First-principles data

With GGA-PBEsol, we obtain for Ba2Pd2Ag [No. 15] a cell volume V (20 atoms) of 510.6 Å³.

Calculations on Mo2Ru3Ni [No. 156] with r2SCAN+rVV10 yield a cell volume V of 82.01 Å³, a number of formula units Z of 1 and a volume per atom of 13.67 Å³.

Calculations on Nb2Mn3Sn [No. 166] with HSE (remark: doubtful) yield a cell volume V (hexagonal axes, Z = 3) of 318.6 Å³.

Calculations on Na3SbO [No. 36] with r2SCAN+rVV10 yield a cell volume V of 1412 Å³ and a number of formula units Z of 12.

With GGA-PBEsol, we obtain for Rb5ClI4 [No. 71] a cell volume V of 914.6 Å³ and a number of formula units Z of 2.

With PET-MAD-S 1.6 (machine-learned potential), we obtain for WSnF5 [No. 15] a cell volume V of 413.0 Å³ and a number of formula units Z of 4.

Calculations on InAl4BP6 [No. 8] with GFN1-xTB (tight binding) yield a cell volume V (Z = 2) of 496.3 Å³.

With LDA, we obtain for LiCu2Al [Fm-3m] a cell volume V of 190.4 Å³ and a number of atoms in the cell of 16.